{"formula": "calcium lanthanum titanium oxide (CaLa2TiO6)", "sg": "R3, no. 146", "xc": "DFT (r2SCAN)", "remark": "doubtful", "volume of the unit cell (hexagonal axes, 30 atoms) [Å³]": 407.9}